crystal & space group & functional & result \\
\hline
Tl2TaCl4F2 & C2/m & r2SCAN+rVV10 & field gradient Vzz (Tl) -3.88 ×10²¹ V/m²; field gradient's asymmetry (Tl) 0.10; field gradient Vzz (Ta) -22.3 ×10²¹ V/m²; field gradient's asymmetry (Ta) 0.03; quadrupole coupling size (Ta) 1706 MHz; highest NQR line (Ta) 366 MHz \\
Na3LiHf2O6 & C2/m & r2SCAN & field gradient Vzz (Li) 0.028 ×10²¹ V/m²; field gradient's asymmetry (Li) 0.14; quadrupole coupling size (Li) 0.027 MHz; highest NQR line (Li) 0.014 MHz; field gradient Vzz (Hf) 10.1 ×10²¹ V/m²; field gradient's asymmetry (Hf) 0.08 \\
ScGaSn2 & P4/mmm & r2SCAN & field gradient Vzz (Sc) 0.05 ×10²¹ V/m²; field gradient's asymmetry (Sc) 0.00; quadrupole coupling size (Sc) 0.274 MHz; highest NQR line (Sc) 0.059 MHz; field gradient Vzz (Ga) 5.70 ×10²¹ V/m²; field gradient's asymmetry (Ga) 0.00 \\
LiAgNp2O2Te2 & P-4m2 & r2SCAN & field gradient Vzz (Li) -0.032 ×10²¹ V/m²; field gradient's asymmetry (Li) 0.29; quadrupole coupling size (Li) 0.031 MHz; highest NQR line (Li) 0.016 MHz; field gradient Vzz (Ag) -3.46 ×10²¹ V/m²; field gradient's asymmetry (Ag) 0.14 \\
MnGaAlSe4 & I-4 & r2SCAN+rVV10 & field gradient Vzz (Mn) 1.15 ×10²¹ V/m²; field gradient's asymmetry (Mn) 0.01; quadrupole coupling size (Mn) 9.16 MHz; highest NQR line (Mn) 2.75 MHz; field gradient Vzz (Ga) -0.53 ×10²¹ V/m²; field gradient's asymmetry (Ga) 0.04 \\
AgRe2O8 & P-1 & r2SCAN+rVV10 & field gradient Vzz (Ag) -12.5 ×10²¹ V/m²; field gradient's asymmetry (Ag) 0.07; field gradient Vzz (Re) 4.68 ×10²¹ V/m²; field gradient's asymmetry (Re) 0.84; quadrupole coupling size (Re) 220 MHz; highest NQR line (Re) 59.6 MHz \\
PbTaSe2 & P-6m2 & r2SCAN & field gradient Vzz (Se) 3.12 ×10²¹ V/m²; field gradient's asymmetry (Se) 0.00 \\
TiVMnN & I4mm & r2SCAN & field gradient Vzz (Ti) 1.71 ×10²¹ V/m²; field gradient's asymmetry (Ti) 0.00; quadrupole coupling size (Ti) 10.2 MHz; highest NQR line (Ti) 2.19 MHz; field gradient Vzz (V) -1.06 ×10²¹ V/m²; field gradient's asymmetry (V) 0.00 \\
KRaTaS4 & P21/m & r2SCAN+rVV10 & field gradient Vzz (K) 0.75 ×10²¹ V/m²; field gradient's asymmetry (K) 0.37; quadrupole coupling size (K) 1.09 MHz; highest NQR line (K) 0.560 MHz; field gradient Vzz (Ra) -13.7 ×10²¹ V/m²; field gradient's asymmetry (Ra) 0.53 \\
Y4RhSnGe4 & C2/m & r2SCAN & field gradient Vzz (Rh) 3.76 ×10²¹ V/m²; field gradient's asymmetry (Rh) 0.47 \\
Sr2ScSb2 & Ibam & r2SCAN+rVV10 & field gradient Vzz (Sr) 2.06 ×10²¹ V/m²; field gradient's asymmetry (Sr) 0.43; quadrupole coupling size (Sr) 15.2 MHz; highest NQR line (Sr) 2.49 MHz; field gradient Vzz (Sc) -3.26 ×10²¹ V/m²; field gradient's asymmetry (Sc) 0.68 \\
SmNi2As2 & I4/mmm & r2SCAN & field gradient Vzz (Ni) 1.44 ×10²¹ V/m²; field gradient's asymmetry (Ni) 0.00; quadrupole coupling size (Ni) 5.65 MHz; highest NQR line (Ni) 2.83 MHz; field gradient Vzz (As) 15.4 ×10²¹ V/m²; field gradient's asymmetry (As) 0.00 \\
Mn3Si2Se6 & P-31c & r2SCAN & field gradient Vzz (Si) -3.50 ×10²¹ V/m²; field gradient's asymmetry (Si) 0.00; field gradient Vzz (Se) 23.2 ×10²¹ V/m²; field gradient's asymmetry (Se) 0.36 \\
NaTlMnCl5 & C2/c & r2SCAN+U+rVV10 & field gradient Vzz (Na) -1.55 ×10²¹ V/m²; field gradient's asymmetry (Na) 0.59; quadrupole coupling size (Na) 3.90 MHz; highest NQR line (Na) 2.06 MHz; field gradient Vzz (Tl) -14.9 ×10²¹ V/m²; field gradient's asymmetry (Tl) 0.31 \\
Ca5In2Sn & I4/mcm & r2SCAN & field gradient Vzz (In) 7.57 ×10²¹ V/m²; field gradient's asymmetry (In) 0.77; quadrupole coupling size (In) 141 MHz; highest NQR line (In) 22.4 MHz; field gradient Vzz (Sn) -1.66 ×10²¹ V/m²; field gradient's asymmetry (Sn) 0.00 \\
Sr2AuGa3Ge4 & P-4m2 & r2SCAN & field gradient Vzz (Sr) 1.12 ×10²¹ V/m²; field gradient's asymmetry (Sr) 0.57; quadrupole coupling size (Sr) 8.24 MHz; highest NQR line (Sr) 1.34 MHz \\
BaAcON & Pca21 & r2SCAN+rVV10 & field gradient Vzz (O) -0.70 ×10²¹ V/m²; field gradient's asymmetry (O) 0.25; quadrupole coupling size (O) 0.432 MHz; highest NQR line (O) 0.128 MHz; field gradient Vzz (N) 1.00 ×10²¹ V/m²; field gradient's asymmetry (N) 0.17 \\
Ca2MnAlSe5 & Cmc21 & r2SCAN & field gradient Vzz (Mn) 0.98 ×10²¹ V/m²; field gradient's asymmetry (Mn) 0.01; quadrupole coupling size (Mn) 7.79 MHz; highest NQR line (Mn) 2.34 MHz; field gradient Vzz (Al) -1.36 ×10²¹ V/m²; field gradient's asymmetry (Al) 0.48 \\
NiV2Se5 & Cmcm & r2SCAN+rVV10 & field gradient Vzz (Ni) -2.57 ×10²¹ V/m²; field gradient's asymmetry (Ni) 0.34; quadrupole coupling size (Ni) 10.1 MHz; highest NQR line (Ni) 5.14 MHz; field gradient Vzz (V) -2.20 ×10²¹ V/m²; field gradient's asymmetry (V) 0.50 \\
FeGa2VO6 & C2/c & r2SCAN+U & field gradient Vzz (V) 1.64 ×10²¹ V/m²; field gradient's asymmetry (V) 0.56; quadrupole coupling size (V) 2.06 MHz; highest NQR line (V) 0.426 MHz \\
cubic antiperovskite Ca3SnO & - & r2SCAN & field gradient Vzz (Ca) -3.03 ×10²¹ V/m²; field gradient's asymmetry (Ca) 0.00; quadrupole coupling size (Ca) 2.99 MHz; highest NQR line (Ca) 0.641 MHz; field gradient Vzz (Sn) 0.00 ×10²¹ V/m²; field gradient Vzz (O) 0.00 ×10²¹ V/m² \\
Sr2ZnSnN & P21/m & r2SCAN+rVV10 & field gradient Vzz (Zn) -13.6 ×10²¹ V/m²; field gradient's asymmetry (Zn) 0.51; quadrupole coupling size (Zn) 40.2 MHz; highest NQR line (Zn) 11.5 MHz; field gradient Vzz (Sn) 28.8 ×10²¹ V/m²; field gradient's asymmetry (Sn) 0.25 \\
SnTa3(PO4)6 & R3 & r2SCAN & field gradient Vzz (Sn) 0.82 ×10²¹ V/m²; field gradient's asymmetry (Sn) 0.00 \\
LaScSe3 & Pnma & r2SCAN+rVV10 & field gradient Vzz (La) -3.57 ×10²¹ V/m²; field gradient's asymmetry (La) 0.69; quadrupole coupling size (La) 17.8 MHz; highest NQR line (La) 3.62 MHz; field gradient Vzz (Sc) -1.76 ×10²¹ V/m²; field gradient's asymmetry (Sc) 0.74 \\
Ba2Ni4InSn & P-3m1 & r2SCAN & field gradient Vzz (Ba) -14.7 ×10²¹ V/m²; field gradient's asymmetry (Ba) 0.00; quadrupole coupling size (Ba) 83.8 MHz; highest NQR line (Ba) 41.9 MHz; field gradient Vzz (In) 24.4 ×10²¹ V/m²; field gradient's asymmetry (In) 0.00 \\
Ni6CuZn5 & Immm & r2SCAN & field gradient Vzz (Cu) -0.78 ×10²¹ V/m²; field gradient's asymmetry (Cu) 0.42; quadrupole coupling size (Cu) 4.13 MHz; highest NQR line (Cu) 2.13 MHz \\
Au2InGeTe4 & I-4 & r2SCAN+rVV10 & field gradient Vzz (In) 0.10 ×10²¹ V/m²; field gradient's asymmetry (In) 0.00; quadrupole coupling size (In) 1.95 MHz; highest NQR line (In) 0.326 MHz; field gradient Vzz (Ge) -0.41 ×10²¹ V/m²; field gradient's asymmetry (Ge) 0.00 \\
Mg15In4Al & P4/mmm & r2SCAN & field gradient Vzz (Al) -0.01 ×10²¹ V/m² \\
Fe3Sn & Pmmn & r2SCAN & field gradient Vzz (Sn) 2.66 ×10²¹ V/m²; field gradient's asymmetry (Sn) 0.40 \\
Zr4PTe5 & C2/m & r2SCAN+rVV10 & field gradient Vzz (P) -1.15 ×10²¹ V/m²; field gradient's asymmetry (P) 0.32 \\
Cs2RbO & C2/m & r2SCAN+rVV10 & field gradient Vzz (Cs) 13.2 ×10²¹ V/m²; field gradient's asymmetry (Cs) 0.26; quadrupole coupling size (Cs) 1.10 MHz; highest NQR line (Cs) 0.233 MHz; field gradient Vzz (Rb) 9.39 ×10²¹ V/m²; field gradient's asymmetry (Rb) 0.22 \\
Y2Rh3Ir & R-3m & r2SCAN & field gradient Vzz (Y) 0.56 ×10²¹ V/m²; field gradient's asymmetry (Y) 0.00; field gradient Vzz (Rh) -6.93 ×10²¹ V/m²; field gradient's asymmetry (Rh) 0.09 \\